Computed values

YPdZn4 [Cmcm]; r2SCAN; unit-cell volume (24 atoms): 415.4 Å³
CoFe [Cmmm]; PBE; volume of the conventional unit cell: 46.11 Å³; number of formula units Z: 2; volume per atom: 11.53 Å³
Au2VCS [P-6m2]; BLYP; unit cell volume: 91.15 Å³; number of formula units Z: 1
NbMoB2 [Pmc21]; LDA; volume of the conventional unit cell (Z = 2): 84.31 Å³
CuPbF6 [P-1]; PBEsol; unit cell volume: 117.9 Å³; number of atoms in the cell: 8; volume per atom: 14.74 Å³
K3GaS3 [P21/c]; r2SCAN; unit cell volume (Z = 4): 780.9 Å³
SnGeSi3 [Imm2]; PET-OMat-S (machine-learned potential); volume of the conventional unit cell: 475.6 Å³; number of formula units Z: 4; volume per atom: 23.78 Å³
AlB3N4 [Imm2]; r2SCAN+D3(BJ); unit-cell volume: 164.8 Å³; number of atoms in the cell: 16
CaNi2As2 [I4/mmm]; MACE-MPA-0 (machine-learned potential); unit cell volume (10 atoms): 166.0 Å³
Nb2O5 (niobia) [P2]; HSE06; unit cell volume (Z = 4): 344.4 Å³
cubic perovskite BaMoO3; MS2; cell volume V (5 atoms): 65.71 Å³
epsilon-Au3In; PBE; cell volume: 151.6 Å³; number of formula units Z: 2